{"compound": "Sc6InSnC2", "space_group": "Fm-3m, #225", "method": "PET-OMat-S (machine-learned potential)", "unit cell volume (40 atoms) [Å³]": 751.4}
{"compound": "Zr2Ti2B3", "space_group": "C2/m, #12", "method": "PBEsol", "cell volume V (14 atoms) [Å³]": 201.7}